Simulation summary

Task: estimate the r2SCAN+rVV10 result for C14H13N3 in P-1.
Answer: cell volume (60 atoms) 559.8 Å³